We ran DFT-r2SCAN on Be18NbWO22F3 (P1) and found that its magnetic moment is 0.00 μB per atom.
When Mg3Ag (#225) is calculated with DFT-r2SCAN, the magnetic moment is 0.00 μB per atom.
We ran DFT-r2SCAN on RbAgZnBr4 (#82) and found that its magnetic moment is 0.00 μB per atom.
When Sr3Cu2H9 (#164) is calculated with DFT-PBEsol, the magnetic moment is 0.00 μB per atom.
We ran DFT-r2SCAN on Nb5B2P (P4/mbm) and found that its magnetic moment is 0.00 μB per atom.
We ran DFT-PBE on MgCu2Ga (#225) and found that its magnetic moment is 0.00 μB per atom.
When KCu4AsTe (#160) is calculated with DFT-r2SCAN, the magnetic moment is 0.00 μB per atom.
When Li7Ba3Au2 (#164) is calculated with DFT-r2SCAN, the magnetic moment is 0.00 μB per atom.